DFT results

Compound, Case, Method, Remark, Result
non-crystalline Si0.4N0.4O0.2, "substitutional vanadium on the Si site, average over sites", HSE, this method failed its lab check in oxides; a learned potential made the glass, effective Hubbard correlation energy U of the defect in the 0 charge state 1.59 eV; effective Hubbard correlation energy U of the defect in the -1 charge state 2.17 eV
non-crystalline Si0.3636N0.1818O0.4545, "substitutional Co on the Si site (Co_{Si}), average over sites", HSE, this method failed its lab check in oxides; a learned potential made the glass; HSE06 spreads holes too much in silica; only 2 of 6 sites gave a value, effective Hubbard correlation energy U of the defect in the -1 charge state 2.15 eV
non-crystalline Al0.4O0.6, "substitutional Rh on the Al site (Rh_{Al}), average over sites", HSE, this method failed its lab check; a learned potential made the glass, effective Hubbard correlation energy U of the defect in the 0 charge state 1.79 eV; effective Hubbard correlation energy U of the defect in the -1 charge state 1.58 eV
non-crystalline Hf0.1667Si0.1667O0.6667, "interstitial Fe atom (Fe_{i}), average over sites", HSE, this method failed its lab check; a learned potential made the glass, effective Hubbard correlation energy U of the defect in the +2 charge state 3.18 eV; effective Hubbard correlation energy U of the defect in the +1 charge state 1.13 eV
non-crystalline Te0.3333O0.6667, "substitutional Ni on the Te site (Ni_{Te}), average over sites", HSE, this method failed its lab check; a learned potential made the glass; only 3 of 6 sites gave a value, effective Hubbard correlation energy U of the defect in the -2 charge state 2.39 eV
amorphous LaAlO3, "Ti on La's site, mean over sites", HSE, this method failed its lab check; a learned potential made the glass, effective Hubbard correlation energy U of the defect in the 0 charge state 1.14 eV
non-crystalline Al0.25Si0.125O0.625, "interstitial H atom (H_{i}), average over sites", HSE, this method failed its lab check; a learned potential made the glass; HSE06 spreads holes too much in silica, effective Hubbard correlation energy U of the defect in the 0 charge state -2.88 eV
non-crystalline Zn0.2Sn0.2O0.6, "substitutional H on the O site (H_{O}), average over sites", HSE, this method failed its lab check; a learned potential made the glass; only 1 of 6 sites gave a value, effective Hubbard correlation energy U of the defect in the 0 charge state -0.76 eV